Simulation summary

* BiSbTe (space group Pnma): r²SCAN+rVV10 vibrational entropy (50 K) 34.5 J/(mol K), vibrational entropy (100 K) 73.2 J/(mol K), vibrational entropy (200 K) 121.2 J/(mol K), vibrational entropy (298 K) 150.3 J/(mol K), vibrational entropy (600 K) 201.9 J/(mol K), vibrational entropy (1000 K) 240.0 J/(mol K)